With r2SCAN, we obtain for Mg7Al3 (C2/m) a bulk modulus of 50 GPa. With r2SCAN, we obtain for LaCr4N4 (I4/m) a bulk modulus of 183 GPa.